Simulation summary

r2SCAN meta-GGA predicts that FH<sub>2</sub>MgRb [P4/mmm] has a volume of the conventional unit cell of 68.13 Å³, a number of atoms in the cell of 5 and a volume per atom of 13.63 Å³.
r2SCAN meta-GGA predicts that YZrNi2 [P21/m] has a volume of the conventional unit cell of 145.7 Å³, a number of formula units Z of 2 and a volume per atom of 18.21 Å³.
rVV10 gives Ge<sub>2</sub>O<sub>6</sub>Sn<sub>3</sub>Zn [P4mm] a volume of the conventional unit cell (Z = 1) of 202.9 Å³.
MACE-MPA-0 (machine-learned potential) gives LaYNb4Ru6 [I4/mmm] a volume of the conventional unit cell (Z = 2) of 430.4 Å³.
GGA-PBEsol predicts that Ag3Al [Cmmm] has a volume of the conventional unit cell of 130.4 Å³ and a number of atoms in the cell of 8.
r2SCAN+SOC predicts that ordered Sn<sub>0.5</sub>Ge<sub>0.5</sub> [P6<sub>3</sub>mc] has a volume of the conventional unit cell of 229.8 Å³ and a number of atoms in the cell of 8.
GGA-PBEsol predicts that AlCo<sub>8</sub>Nb<sub>3</sub> [Pmmm] has a volume of the conventional unit cell of 143.2 Å³ and a number of formula units Z of 1.
MS-PBEl predicts that BaGa<sub>2</sub>O<sub>6</sub>Sn [P4/mmm] has a volume of the conventional unit cell of 118.7 Å³, a number of atoms in the cell of 10 and a volume per atom of 11.87 Å³.
HSE06 hybrid DFT gives CaRhZn [Imma] a volume of the conventional unit cell (12 atoms) of 219.4 Å³ and a volume per atom of 18.28 Å³.
MS-B86bl predicts that AuZn<sub>5</sub> [P-62m] has a volume of the conventional unit cell of 87.45 Å³ and a number of formula units Z of 1.
r2SCAN meta-GGA predicts that H<sub>6</sub>Ti<sub>2</sub>U [R3] has a volume of the conventional unit cell (hexagonal axes) of 461.7 Å³ and a number of formula units Z of 6.
EAM (force field) gives Cu<sub>6</sub>PdPt [Fm-3m] a volume of the conventional unit cell of 388.4 Å³ and a number of atoms in the cell of 32.
GGA-PBE predicts that rock-salt HLi has a volume of the conventional unit cell of 63.93 Å³, a number of atoms in the cell of 8 and a volume per atom of 7.991 Å³.
PET-OMat-S (machine-learned potential) gives BiSb [P6<sub>3</sub>/mmc] a volume of the conventional unit cell (4 atoms) of 132.0 Å³ and a volume per atom of 32.99 Å³.
r2SCAN meta-GGA gives AgLuSn [P-62m] a volume of the conventional unit cell (Z = 3) of 202.7 Å³ and a volume per atom of 22.52 Å³.
r2SCAN+U gives Bi<sub>2</sub>Mg<sub>8</sub>O<sub>11</sub> [C2] a volume of the conventional unit cell of 1420 Å³, a number of formula units Z of 6 and a volume per atom of 11.27 Å³.
r2SCAN+SOC predicts that rock-salt TaC [Fm-3m] has a volume of the conventional unit cell of 88.74 Å³ and a number of formula units Z of 4.
PET-OMat-S (machine-learned potential) predicts that TaTi5C2 [Pm] has a volume of the conventional unit cell (Z = 1) of 117.3 Å³ and a volume per atom of 14.67 Å³.
SevenNet-0 (machine-learned potential) predicts that Al<sub>3</sub>Ca<sub>3</sub>O<sub>14</sub>Si<sub>2</sub>Ta [P321] has a volume of the conventional unit cell of 283.2 Å³ and a number of atoms in the cell of 23.
GGA-PBEsol gives Cu5Zn4Pb [P4/mmm] a volume of the conventional unit cell of 138.6 Å³, a number of formula units Z of 1 and a volume per atom of 13.86 Å³.
r2SCAN meta-GGA gives AgAsCdO<sub>4</sub> [I-4] a volume of the conventional unit cell (Z = 2) of 233.0 Å³.
GGA-PBE gives ZnO [F-43m] a volume of the conventional unit cell of 99.19 Å³ and a number of atoms in the cell of 8.
r2SCAN meta-GGA predicts that In<sub>2</sub>Ni [Fm-3m] has a volume of the conventional unit cell (Z = 4) of 234.3 Å³.
r2SCAN meta-GGA gives AgCaCuIn [F-43m] a volume of the conventional unit cell of 319.5 Å³, a number of atoms in the cell of 16 and a volume per atom of 19.97 Å³.